{"compound": "RuTiAl", "space_group": "#107", "system": "+4.5% [110]/[001] shear strain", "method": "PBEsol+SOC", "magnetic moment [μ_B/atom]": 0.2}
{"compound": "YSc9Zr2", "space_group": "#123", "method": "r2SCAN meta-GGA", "magnetic moment [μ_B/atom]": 0.0}